Simulation summary

formula, space group, method, average QTAIM charge of Sr [e], average QTAIM charge of Cu [e], average QTAIM charge of Si [e]
SrCuSi3, I4mm, r²SCAN, 1.37, -0.44, -0.31